Computed values

r2SCAN predicts that La2IrO6 (P21/c) has a weak magnetisation μ0M of 13.0 mT.